Within DFT-r2SCAN, FeB-type TiSi (Pnma) is found to have a net magnetic moment per formula unit of 0.00 μB. Hf1 O6 V2 (C2/m) was studied in r2SCAN+U+rVV10, where its magnetic moment per formula unit equals 0.00 μB. Within r2SCAN+rVV10, As1 Na2 Sb1 Te4 (P2/m) is found to have a magnetic moment per formula unit of 0.00 μB. O6 Sr2 Ti1 V1 (P4/mmm) was studied in PBEsol+U (remark: other calculations of this phase find no net moment), where its magnetic moment equals 1.0 μB/formula unit. ReNi7 (Fm-3m) was studied in DFT-r2SCAN, where its total spin moment per formula unit equals 3.81 μB. Ba2 Cu1 Na1 O4 (I4/mmm) was studied in r2SCAN+rVV10, where its net moment equals 0.00 μB/formula unit. As2 Be1 Li2 Zn1 (P-4m2) was studied in DFT-r2SCAN, where its magnetic moment equals 0.00 μB/formula unit. S1 V1 (Cmcm) was studied in r2SCAN+rVV10, where its magnetic moment equals 0.00 μB per formula unit.